First-principles data

| compound | symmetry | method | result |
|---|---|---|---|
| SiC2 (silicon dicarbide) | P-3m1, #164 | Tersoff (force field) | volume of the unit cell 56.31 Å³; number of atoms in the cell 6 |
| ZrWO4 | P2/c, #13 | r²SCAN | conventional cell volume (12 atoms) 144.6 Å³ |